crystal & space group & case & theory & remark & result \\
\hline
rhombohedral Ba2SrWO6 & R-3, no. 148 & - & r2SCAN & - & number of electrons in occupied 5p states per Ba atom 5.9; band center ε_5p − E_VBM of occupied Ba states -10.69 eV; number of electrons in occupied 5d states per W atom 3.0; band center ε_5d − E_VBM of occupied W states -3.65 eV; number of electrons in occupied 2p states per O atom 5.1; band center ε_2p − E_VBM of occupied O states -1.62 eV \\
cubic GaAl3As4 & P-43m, no. 215 & Si substitutional on Al (SiAl) & r2SCAN with HSE06 band edges & - & (+/0) CTL above the VBM 1.88 eV; donor ionization energy (+/0) 0.02 eV \\
rhombohedral Cs4B6Sb11 & R3, no. 146 & - & Boltzmann equation in r2SCAN & - & mean fractional phonon linewidth ⟨Γ/ω⟩ at T = 300 K from r²SCAN 3.1 % \\
monoclinic Cs2PuI4Cl2 & C2/m, no. 12 & - & r2SCAN+U & - & convex hull distance ΔE_hull 43 meV per atom; crystallographic density D_x 4.64 g/cm³ \\
columbite-type magnesium metavanadate & - & interstitial Mg (Mg(i)), in the growth that favours it most & r2SCAN with HSE06 band edges & further charges may be stable & formation energy with the Fermi level at midgap 1.18 eV \\
hexagonal Pt2B & P6_3/mmc, no. 194 & +3.38% shear strain between [0001] and [11-20] & r2SCAN & - & DOS near E_F (about ±0.2 eV) 0.543 states/eV per atom; strain-induced change in total energy -1.243 meV per atom; shear stress τ -0.636 GPa \\
monoclinic Ba2SnTe2Se2 & P2_1/m, no. 11 & - & r2SCAN+rVV10 & - & shear modulus 14.5 GPa; E-modulus 37.3 GPa; lateral contraction ratio ν 0.28; crystallographic density D_x 5.43 g/cm³; bulk modulus (K) 28.8 GPa; universal anisotropy index A^U 1.1 \\
cubic Ba2MnCmO6 & Fm-3m, no. 225 & - & r2SCAN+U & - & formation energy -2.8 eV per atom \\
Sr2Rh2Zn & Immm & - & r2SCAN & - & Re ε_r at 633 nm wavelength -0.03; imaginary permittivity ε″ at 633 nm 13 \\
tetragonal Ag2Au5Zn & I4/mmm, no. 139 & - & r2SCAN & - & unscreened plasma frequency 7.69 eV; v_F,rms 11.6 ×10⁵ m/s; ρ·λ 10.1 ×10⁻¹⁶ Ω m²; minimum unscreened plasma frequency 7.68 eV; Drude plasma energy (maximum over directions) 7.69 eV; resistivity–mean free path product along the best axis 9.95 ×10⁻¹⁶ Ω m² \\
orthorhombic GaAl3PAs3 & Amm2, no. 38 & Pb substitutional on Al (PbAl) (next to 4 As), 1 in 18 & revTPSS & doubtful: it includes the strain energy of another functional's geometry & ΔE_sub 2.4 eV \\
B2 CaCd & Pm-3m & - & r2SCAN & - & elastic modulus c11 47.9 GPa; elastic modulus c12 28.2 GPa; elastic modulus c44 32.1 GPa \\